Computed values

| formula | space group | theory | result |
|---|---|---|---|
| Sc4SbS2 | Cmcm | HISS | volume of the conventional unit cell (Z = 4) 564.1 Å³; volume per atom 20.15 Å³ |
| cubic Ir<sub>7</sub>Ag | #225 | BEEF-vdW | unit cell volume (Z = 4) 479.2 Å³ |
| trigonal SrGeTeS<sub>6</sub> | #163 | PET-OMAD-S (machine-learned potential) | unit cell volume 439.9 Å³; number of formula units Z 2 |
| tetragonal tantalum tetratelluride (TaTe<sub>4</sub>) | #124 | HSE06 hybrid DFT | conventional cell volume 295.2 Å³; number of formula units Z 2; volume per atom 29.52 Å³ |
| galena (lead sulfide) | - | DFT (PBE) | volume of the unit cell (8 atoms) 216.4 Å³ |
| triclinic TaV<sub>5</sub>Nb | #2 | DFT (PBEsol) | unit cell volume 201.0 Å³; number of atoms in the cell 14; volume per atom 14.36 Å³ |
| Sr2ZrTiO6 | I4/m | SevenNet-0 (machine-learned potential) | cell volume 266.0 Å³; number of formula units Z 2; volume per atom 13.30 Å³ |
| monoclinic ordered Hf<sub>0.5</sub>Zr<sub>2.5</sub>C<sub>2</sub> | #12 | MACE-MPA-0 (machine-learned potential) | cell volume 309.1 Å³; number of atoms in the cell 20 |
| monoclinic ZrSnS<sub>2</sub>Se<sub>2</sub> | #6 | MACE-MPA-0+D3(BJ) (machine-learned potential) | volume of the conventional unit cell 140.9 Å³; number of formula units Z 1 |
| trigonal Na<sub>2</sub>MoF<sub>6</sub> | #162 | DFT (PBEsol) | unit-cell volume (9 atoms) 122.1 Å³ |
| orthorhombic In<sub>2</sub>Ga<sub>2</sub>PAs<sub>2</sub>Sb | #25 | PBEsol+D3(BJ) | unit cell volume 202.9 Å³; number of formula units Z 1 |
| Ag | Fm-3m | DFT (PBEsol) | cell volume (4 atoms) 66.54 Å³ |
| triclinic ordered Au<sub>2</sub>Si<sub>0.5</sub>Ge<sub>0.5</sub>O<sub>3</sub> | #1 | r2SCAN meta-GGA | unit-cell volume (12 atoms) 178.2 Å³; volume per atom 14.85 Å³ |
| tetragonal Ag<sub>3</sub>SbS<sub>4</sub> | #121 | r2SCAN meta-GGA | unit cell volume 388.0 Å³; number of atoms in the cell 16; volume per atom 24.25 Å³ |
| tetragonal TiNi<sub>6</sub>P | #123 | SG4 | cell volume V 86.05 Å³; number of formula units Z 1; volume per atom 10.76 Å³ |
| tetragonal ordered Mg<sub>0.25</sub>Hg<sub>0.5</sub>Zn<sub>0.25</sub>S | #121 | HSE06 hybrid DFT | volume of the unit cell (16 atoms) 376.0 Å³; volume per atom 23.50 Å³ |
| Cs3NaPu2Br9 | P-3m1, trigonal | r2SCAN+U | conventional cell volume 590.1 Å³; number of atoms in the cell 15 |
| HfWC2 | P63/mmc | r2SCAN meta-GGA | conventional cell volume (Z = 2) 89.44 Å³ |
| RbK3Na2As2 | P3m1, trigonal | vdW-DF-cx | unit cell volume 263.4 Å³; number of formula units Z 1 |
| cubic BaSrZrTiO<sub>6</sub> | #216 | r2SCAN meta-GGA | unit cell volume 535.8 Å³; number of formula units Z 4; volume per atom 13.40 Å³ |
| monoclinic AlRhZrO<sub>5</sub> | #9 | r2SCAN meta-GGA | cell volume V (Z = 4) 347.8 Å³ |
| InGaAl2N4 | I-42m | PET-OMat-S (machine-learned potential) | unit cell volume 193.8 Å³; number of formula units Z 2; volume per atom 12.11 Å³ |
| rhombohedral Cd<sub>2</sub>SSe | #160 | MS1 | cell volume (hexagonal axes) 329.2 Å³; number of formula units Z 3; volume per atom 27.43 Å³ |
| triclinic CoFeF<sub>5</sub> | #2 | r2SCAN+U | conventional cell volume 177.2 Å³; number of atoms in the cell 14; volume per atom 12.66 Å³ |
| trigonal LaYSc<sub>2</sub>O<sub>6</sub> | #164 | DFT (PBE) | conventional cell volume 144.7 Å³; number of atoms in the cell 10; volume per atom 14.46 Å³ |
| rhombohedral Na<sub>3</sub>O(CN) | #160 | r2SCAN meta-GGA | unit-cell volume (hexagonal axes, 18 atoms) 270.9 Å³ |
| monoclinic Si<sub>2</sub>HI | #4 | r2SCAN+rVV10 | volume of the conventional unit cell (8 atoms) 202.1 Å³ |
| monoclinic ordered Ga<sub>0.5</sub>In<sub>1.5</sub>O<sub>3</sub> | #6 | PET-OMat-S (machine-learned potential) | volume of the conventional unit cell 129.5 Å³; number of atoms in the cell 10 |
| orthorhombic PtSnSe | #29 | HSE06 hybrid DFT | unit cell volume 248.2 Å³; number of atoms in the cell 12 |
| trigonal ordered Cd<sub>0.5</sub>Zn<sub>0.5</sub>Se<sub>0.5</sub>Te<sub>0.5</sub> | #156 | DFT-LDA | cell volume V (8 atoms) 219.3 Å³ |
| SrSeO4 | P21/c | HSE06 hybrid DFT | volume of the conventional unit cell (Z = 4) 355.7 Å³ |
| CaMg2Zn3 | P4/mmm | DFT-LDA | unit cell volume 112.1 Å³; number of atoms in the cell 6 |